Computed values

Calculations on Li2 Pd1 Sb1 (#216) with DFT (r2SCAN) yield a magnetic moment per formula unit of 0.00 μB. Calculations on Na3AgSe2 (R-3c) with DFT (r2SCAN) yield a net magnetic moment of 0.00 μB/formula unit. Calculations on Ba2 Fe1 O9 Sn2 Sr1 (#156) with r2SCAN+rVV10 (remark: another spin order may be lower) yield a net magnetic moment of 4.00 μB/formula unit. Calculations on Fe1 Ni1 Te1 (#164) with r2SCAN+rVV10 yield a total magnetic moment per formula unit of 3.30 μB. Calculations on thiospinel CuTi$_{2}$S$_{4}$ (#227) with DFT (r2SCAN) yield a magnetic moment of 0.75 μB per formula unit. Calculations on B20 manganese monosilicide (#198) with OFR2 yield a total spin moment of 1.00 μB/formula unit. With DFT (r2SCAN), we obtain for Ca2 K1 O10 V3 (#123) a magnetic moment per formula unit of 0.00 μB. With DFT (r2SCAN), we obtain for Bi2 Mo1 O6 (#29) a magnetic moment per formula unit of 0.00 μB. Calculations on NaLiMnI2Br2 (C2) with DFT (LDA) (remark: another spin order may be lower) yield a magnetic moment per formula unit of 5.00 μB. With DFT (r2SCAN), we obtain for Ir7 Ni3 (#12) (remark: doubtful) a net moment per formula unit of 4.42 μB. With DFT (r2SCAN), we obtain for Co5 Zr1 (#191) a total spin moment of 7.46 μB/formula unit. Calculations on NiO (nickel(II) oxide) (#225) with rVV10 (remark: not the ground state) yield a total magnetic moment per formula unit of 1.85 μB.